Simulation summary

Formula; Space group; Method; Result
Ag25Bi3O18 (silver bismuth oxide); #147; r2SCAN meta-GGA; "linear pressure coefficient of E_g -4.7 meV/GPa; calculated band gap volume deformation potential 0.40 eV; calculated rate of change of the minimum vertical gap with the natural logarithm of volume 0.00 eV; incompressibility K 84.0 GPa"
C12H8N4O; #43; r2SCAN+rVV10; "linear pressure coefficient of E_g -105 meV/GPa; calculated band gap volume deformation potential 1.29 eV; calculated rate of change of the minimum vertical gap with the natural logarithm of volume 1.16 eV; incompressibility K 12.3 GPa"
LaCrSeO6; P-31c; r2SCAN+U; "linear pressure coefficient of E_g 12.7 meV/GPa; calculated band gap volume deformation potential -1.95 eV; calculated rate of change of the minimum vertical gap with the natural logarithm of volume -1.86 eV; volume dependence of the magnetic moment, ∂ln m/∂ln V 0.14; incompressibility K 154 GPa"
BaAuTeF; P4/nmm; r2SCAN+rVV10; "linear pressure coefficient of E_g -37.8 meV/GPa; calculated band gap volume deformation potential 1.97 eV; calculated rate of change of the minimum vertical gap with the natural logarithm of volume 1.97 eV; incompressibility K 52.0 GPa"
C10H8Br2HgN2S2; C2/c; r2SCAN+rVV10; "linear pressure coefficient of E_g -187 meV/GPa; calculated band gap volume deformation potential 1.97 eV; calculated rate of change of the minimum vertical gap with the natural logarithm of volume 2.36 eV; incompressibility K 10.6 GPa"
CoSr2O2Br2; #139; r2SCAN+U+rVV10; "linear pressure coefficient of E_g -10.3 meV/GPa; calculated band gap volume deformation potential 0.40 eV; calculated rate of change of the minimum vertical gap with the natural logarithm of volume 0.34 eV; volume dependence of the magnetic moment, ∂ln m/∂ln V 0.02; incompressibility K 39.0 GPa"
SrLa7Cu3ZnO16; P1; r2SCAN meta-GGA; "linear pressure coefficient of E_g -3.4 meV/GPa; calculated band gap volume deformation potential 0.44 eV; incompressibility K 131 GPa"
SrLa2Sc2O7 (strontium lanthanum scandium oxide); #139; r2SCAN meta-GGA; "linear pressure coefficient of E_g 4.8 meV/GPa; calculated band gap volume deformation potential -0.70 eV; calculated rate of change of the minimum vertical gap with the natural logarithm of volume 0.95 eV; incompressibility K 148 GPa"
LaYS3; P21/m; r2SCAN meta-GGA; "linear pressure coefficient of E_g -37.4 meV/GPa; calculated band gap volume deformation potential 2.88 eV; calculated rate of change of the minimum vertical gap with the natural logarithm of volume 2.88 eV; incompressibility K 77.1 GPa"
Ni2Mn3O8 (nickel manganese oxide); #12; r2SCAN+U; "linear pressure coefficient of E_g 14.2 meV/GPa; calculated band gap volume deformation potential -2.08 eV; calculated rate of change of the minimum vertical gap with the natural logarithm of volume -2.55 eV; volume dependence of the magnetic moment, ∂ln m/∂ln V 0.43; incompressibility K 146 GPa"
Pd(NO3)2·2H2O; P21/c; r2SCAN+rVV10; "linear pressure coefficient of E_g -3.9 meV/GPa; calculated band gap volume deformation potential 0.10 eV; calculated rate of change of the minimum vertical gap with the natural logarithm of volume 0.26 eV; incompressibility K 24.7 GPa"
TlAlBr4 (thallium aluminum bromide); #13; r2SCAN+rVV10; "linear pressure coefficient of E_g -103 meV/GPa; calculated band gap volume deformation potential 1.39 eV; calculated rate of change of the minimum vertical gap with the natural logarithm of volume 1.16 eV; incompressibility K 13.5 GPa"